Simulation summary

PET-OMAD-S (machine-learned potential) run on NaCl-type NaBr finished: unit-cell volume (Z = 4) = 208.9 Å³
MACE-MPA-0 (machine-learned potential) run on hexagonal Hf4AlC2Se [P-6m2, #187] finished: unit-cell volume = 131.3 Å³, number of formula units Z = 1
r2SCAN+rVV10 run on rhombohedral Sn5Ge2As2Te10 [R-3m, #166] finished: unit-cell volume (hexagonal axes, Z = 3) = 1674 Å³, volume per atom = 29.37 Å³
r2SCAN run on monoclinic Sc6TeSe3S2 [C2/m, #12] finished: unit-cell volume (24 atoms) = 488.6 Å³
PBEsol run on cubic YGaBr6 [Fm-3m, #225] finished: unit-cell volume (32 atoms) = 1172 Å³
r2SCAN+rVV10 run on CsCdThPSe2 [Cmc21] finished: unit-cell volume = 775.4 Å³, number of formula units Z = 4, volume per atom = 32.31 Å³
vdW-DF2 run on monoclinic CdGeBr4 [C2/m, #12] finished: unit-cell volume = 391.0 Å³, number of atoms in the cell = 12, volume per atom = 32.59 Å³
r2SCAN run on Ge3Se7 [Cc] finished: unit-cell volume (40 atoms) = 1202 Å³
PBE+U run on VRhO3 [R3c] finished: unit-cell volume (hexagonal axes) = 322.5 Å³, number of formula units Z = 6
rigid-ion Morse (force field) run on tetragonal SrAl2TiO6 [I-42m, #121] (remark: doubtful: it relaxed to a cell whose proportions differ from the given one's by over 8%) finished: unit-cell volume (20 atoms) = 211.0 Å³
r2SCAN run on cubic PbTi7Sn8F48 [Fm-3m, #225] finished: unit-cell volume = 5005 Å³, number of atoms in the cell = 256
r2SCAN run on tetragonal SrLa4Zn5 [P4/mmm, #123] finished: unit-cell volume = 269.8 Å³, number of formula units Z = 1
HSEsol+SOC run on monoclinic CsKO2Cl [Cm, #8] finished: unit-cell volume = 265.3 Å³, number of formula units Z = 2
r2SCAN+rVV10 run on monoclinic CaAc4Se7 [Cm, #8] finished: unit-cell volume (24 atoms) = 762.7 Å³
r2SCAN run on monoclinic MoP2 [C2/m, #12] finished: unit-cell volume = 175.7 Å³, number of formula units Z = 4
PBEsol run on TlH [Fm-3m] finished: unit-cell volume (8 atoms) = 135.1 Å³, volume per atom = 16.89 Å³
PBEsol run on tetragonal Ti2TaMo [P4/mmm, #123] finished: unit-cell volume (Z = 1) = 64.51 Å³
LDA run on rhombohedral InGa4P2Sb3 [R3m, #160] finished: unit-cell volume (hexagonal axes) = 774.9 Å³, number of formula units Z = 3
r2SCAN+D3(BJ) run on cubic NS2 [Im-3, #204] finished: unit-cell volume = 744.1 Å³, number of atoms in the cell = 36
rev-vdW-DF2 run on rhombohedral LiNCO [R-3, #148] finished: unit-cell volume (hexagonal axes) = 940.2 Å³, number of atoms in the cell = 72
r2SCAN run on monoclinic Rh4Ga5 [C2/m, #12] finished: unit-cell volume (18 atoms) = 261.2 Å³
PBEsol run on orthorhombic Zn3Al [Imm2, #44] finished: unit-cell volume (8 atoms) = 119.5 Å³, volume per atom = 14.93 Å³
PBEsol run on rhombohedral In3P2 [R-3m, #166] finished: unit-cell volume (hexagonal axes) = 328.2 Å³, number of formula units Z = 3, volume per atom = 21.88 Å³
r2SCAN run on Ba2Ag2Ga3 [C2/m] finished: unit-cell volume (Z = 2) = 361.5 Å³
HSE06 run on tetragonal GaAsO4 [I-4, #82] finished: unit-cell volume = 202.6 Å³, number of atoms in the cell = 12
PBEsol run on orthorhombic Ni6Cu5Al [Immm, #71] finished: unit-cell volume (Z = 2) = 261.8 Å³
r2SCAN run on monoclinic CaPdSi [P21/c, #14] finished: unit-cell volume = 235.2 Å³, number of atoms in the cell = 12
TM run on hexagonal CdAlB4 [P6/mmm, #191] finished: unit-cell volume = 57.29 Å³, number of formula units Z = 1
PET-OMat-S (machine-learned potential) run on orthorhombic Ge2Si5C [Pmm2, #25] finished: unit-cell volume = 146.3 Å³, number of atoms in the cell = 8
r2SCAN run on tetragonal Fe2Pt9In [P4/mmm, #123] finished: unit-cell volume (Z = 1) = 182.0 Å³
vdW-DF3-opt1 run on orthorhombic AuAlSeS [Pma2, #28] finished: unit-cell volume (Z = 2) = 186.5 Å³
MACE-MPA-0 (machine-learned potential) run on Hf3CuAl3Si2 [P-62m] finished: unit-cell volume = 146.1 Å³, number of formula units Z = 1, volume per atom = 16.24 Å³